Computed values

| Formula | Case | Theory | Remark | Result |
|---|---|---|---|---|
| zirconium titanium niobium tellurium oxide glass (Zr₀.₆₄Ti₀.₀₈Nb₀.₀₆Te₀.₂₂O₂.₀₃) | - | r2SCAN+rVV10 | a learned potential made the glass | amorphous limit of thermal conductivity (Cahill–Pohl) at 300 K 0.94 W/(m·K); Cahill-Pohl lower limit to the thermal conductivity at high T 1.1 W/(m·K); v_L 5.09 km/s; transverse acoustic velocity 2.77 km/s |
| Wadsley–Roth Nb₉VO₂₅ | holes | HSE06 + spin-orbit coupling | The holes are so heavy that they may hop rather than move in bands, which the calculation assumes | thermoelectric power (TEP) at 900 K with doping of 1e+18 per cubic centimetre 788 uV/K; thermoelectric power (TEP) at 900 K with doping of 1e+19 per cubic centimetre 590 uV/K; thermoelectric power (TEP) at 900 K with doping of 1e+20 per cubic centimetre 392 uV/K; thermoelectric power (TEP) at 900 K with doping of 1e+21 per cubic centimetre 202 uV/K |